Calculated properties

With r²SCAN+rVV10, we obtain for hexagonal Pt3Rb2Te4 (P63/mmc) a total magnetic moment per formula unit of 0.00 μB. With hybrid DFT (HSE06), we obtain for tetragonal CoFe2Ge (P4/mmm) a total magnetic moment per formula unit of 8.03 μB. Calculations on orthorhombic AgBaBr3 (Cmcm) with r²SCAN+rVV10 yield a total magnetic moment per formula unit of 0.00 μB. Calculations on monoclinic RhCa2SrO6 (P21/c) with DFT (r2SCAN) yield a total magnetic moment per formula unit of 0.00 μB. With r²SCAN+U, we obtain for orthorhombic CrMgK2F6 (Pmc21) a total magnetic moment per formula unit of 0.00 μB. Calculations on trigonal AmGaTeO6 (P-31c) with DFT (r2SCAN) yield a total magnetic moment per formula unit of 6.00 μB. With DFT (r2SCAN), we obtain for tetragonal RuCaBH (P4/nmm) a total magnetic moment per formula unit of 0.00 μB. With r²SCANh, we obtain for tetragonal TaBeNF4 (P4/nmm) a total magnetic moment per formula unit of 0.00 μB.